Computed values

At the hybrid DFT (HSE06) level, Zr₇TiNb₈O₂₄N₈ [P1] shows a formation enthalpy of -2.68 eV atom⁻¹. At the DFT (r2SCAN) level, AuInSn [F-43m] shows a formation enthalpy of -0.19 eV atom⁻¹. At the DFT (r2SCAN) level, rutile SnO₂ [P4₂/mnm] (without spin polarization) shows a formation enthalpy of -1.87 eV atom⁻¹. As measured, SnO2 (rutile, P42/mnm) has a formation enthalpy of -138.8 kcal/mol. According to DFT (r2SCAN), SrW₃ [P-3m1] has a formation enthalpy of 0.05 eV atom⁻¹. According to MACE-MPA-0 (machine-learned potential), Au2SnSb [R3m] has a formation enthalpy of -0.08 eV atom⁻¹. According to DFT (r2SCAN), Sr₆Te₄SSe [C2/m] has a formation enthalpy of -2.13 eV atom⁻¹. According to DFT (r2SCAN), Tb₈Rh₅C₁₂ [C2/m] has a formation enthalpy of -0.52 eV atom⁻¹. According to r²SCAN+rVV10, Rb4LaNd3Se8 [R-3m] has a formation enthalpy of -2.04 eV atom⁻¹.